Calculated properties

At the PET-OMAD-S (machine-learned potential) level, D022 TaAl$_{3}$ shows a cell volume (8 atoms) of 124.6 Å³.
According to DFT-r2SCAN, HfTaPtZn in P4mm, tetragonal has a cell volume (4 atoms) of 68.23 Å³.
According to r²SCAN+U, CoRhO$_{3}$ in R3c, rhombohedral has a cell volume (hexagonal axes, Z = 6) of 303.6 Å³ and a volume per atom of 10.12 Å³.
According to DFT-r2SCAN, Gd3ONSe2 in C2/m has a cell volume of 600.0 Å³ and a number of formula units Z of 4.
According to DFT-r2SCAN, ZrTaN$_{3}$ in Pba2, orthorhombic has a cell volume (80 atoms) of 984.0 Å³ and a volume per atom of 12.30 Å³.
According to DFT-HSE06, TiTa3Nb4 in P4/mmm has a cell volume (Z = 1) of 142.9 Å³.
At the DFT-PBEsol level, Ru$_{5}$CoAl$_{6}$ in P4/mmm, tetragonal shows a cell volume (12 atoms) of 154.8 Å³ and a volume per atom of 12.90 Å³.
According to RPBE, ordoñezite (ZnSb$_{2}$O$_{6}$) has a cell volume (Z = 2) of 218.5 Å³.
According to r²SCAN+rVV10, Zn2CoS3 in I-4m2 has a cell volume (Z = 2) of 226.2 Å³.
According to RPBE, beta-CoAl has a cell volume of 23.74 Å³ and a number of formula units Z of 1.
According to r²SCAN+rVV10, Hf2MoO7 in P-1 has a cell volume (Z = 2) of 235.6 Å³ and a volume per atom of 11.78 Å³.
At the r²SCAN-L level, ordered Cd$_{0.2}$Hg$_{0.8}$Se$_{0.2}$Te$_{0.8}$ in Imm2, orthorhombic shows a cell volume (20 atoms) of 698.2 Å³.
At the PBE+U level, TiSiO$_{4}$ in F$\bar{4}$3m, cubic shows a cell volume of 513.3 Å³ and a number of atoms in the cell of 24.
According to MS-PBEl, YScTa in I4mm, tetragonal has a cell volume of 145.9 Å³ and a number of atoms in the cell of 6.
At the DFT-PBE level, CaZn$_{2}$Si$_{2}$ in Imm2, orthorhombic shows a cell volume of 184.5 Å³, a number of atoms in the cell of 10 and a volume per atom of 18.45 Å³.
At the GFN1-xTB (tight binding) level, WSSe in P3m1, trigonal shows a cell volume of 214.3 Å³ and a number of atoms in the cell of 12.